KLaIn2Cl6 (R3), neutral H interstitial, 30-atom cell by r2SCAN+rVV10 => net spin moment of the cell 1 μB, largest spin moment on one atom 0.123 μB
ScAuGe (P63mc), holes by r2SCAN + SOC (remark: The undoped crystal's own electrons and holes change the coefficient by 10 μV/K or more up to 10²⁰ per cm³ at 300 K, up to 10²⁰ at 600 K and up to 10²⁰ at 900 K, and the second set's often at heavier doping and lower temperature too. Those values, of which some even have their sign reversed, hang on the overlap, and on giving electrons and holes the same relaxation time. r2SCAN can close a real gap. HSE06 gives these bands no gap) => highest power factor over relaxation time (300 K) 1.1 ×10¹⁰ W/(m K² s), highest power factor over relaxation time (600 K) 5.5 ×10¹⁰ W/(m K² s), highest power factor over relaxation time (900 K) 14 ×10¹⁰ W/(m K² s)
Fe1 Si2 Ti2(20-1) (#12), top layer Ti, then Si, Ti and Si by r²SCAN => outer atoms move out from slab middle (Ti) -0.13 Å
Hf3 S5 Te1 (#157) by HSE06+D3(BJ) (remark: doubtful: it includes the strain energy of another functional's geometry) => formation energy -1.7 eV per atom
MgZnSi2Sb4 (I-4) by HSE06 => calculated band gap 1.1 eV
MnPt2Zn (R-3m) by PBEsol+DMFT => largest lasting moment of a d shell in the paramagnet 3.895 μB, largest instantaneous moment of a d shell 3.995 μB
S5 Si1 Sr2 Zn1 (#9) by r²SCAN => density 3.27 g/cm³, energy above competing phases 84 meV/atom, cohesive energy 4.27 eV/atom
Ag3 P1 Te4 (#31), negative charge carriers (e⁻) by r2SCAN + SOC (remark: The undoped crystal's own electrons and holes change the coefficient by 10 μV/K or more up to 10¹⁸ per cm³ at 300 K, up to 10¹⁹ at 600 K and up to 10²⁰ at 900 K, and the second set's often at heavier doping and lower temperature too. Those values, of which some even have their sign reversed, hang on the gap, and on giving electrons and holes the same relaxation time. r2SCAN usually makes a gap too narrow. HSE06 gives these bands a gap of 0.52 eV) => Seebeck coefficient at 600 K (doping 1e+18 per cm³) -34 μV/K, Seebeck coefficient at 600 K (doping 1e+19 per cm³) -178 μV/K, Seebeck coefficient at 600 K (doping 1e+20 per cm³) -195 μV/K, Seebeck coefficient at 600 K (doping 1e+21 per cm³) -76 μV/K
WO3 (P-421m), holes by HSE06 + SOC => Seebeck coefficient at 900 K (doping 1e+18 per cm³) 793 μV/K, Seebeck coefficient at 900 K (doping 1e+19 per cm³) 594 μV/K, Seebeck coefficient at 900 K (doping 1e+20 per cm³) 397 μV/K, Seebeck coefficient at 900 K (doping 1e+21 per cm³) 210 μV/K
NaAlH4 (I41/a), (101) surface, ending in H over H, Al and H, from the bulk band edges by HSE06 => surface ionization energy 8.2 eV
film of cubic MgSe(100) on half-Heusler DyNiSb(100) by r2SCAN+rVV10 => work of separation 1.18 J/m², shortest distance across 2.48 Å, interface dipole -0.551 eV
C2 Ti1 V2 (#166) by r²SCAN => resistivity times mean free path along worst axis 21.3 ×10⁻¹⁶ Ω m²
LaCuAl3 (Fmm2) by PET-OMat-S (machine-learned potential) => highest zone-centre vibration of the computed cell 325.5 cm⁻¹
body-centered cubic V, under uniaxial strain of +1.5% in the [111] direction by HSE06 => calculated band gap 0.0 eV [experiment: unstrained V (Im-3m): band gap = 0 eV (a metal, no gap)]
LaCoSb2 (P4/nmm), (101) surface, 11.9 Å film by r²SCAN => density of states within about 0.2 eV of the Fermi level 0.430 states/eV per atom, spin polarisation near the Fermi level -35.95 %, largest spin moment on one atom 1.484 μB
KTlBa2Br6 (R3) by SOGGA11-X => calculated smallest direct gap 6.554 eV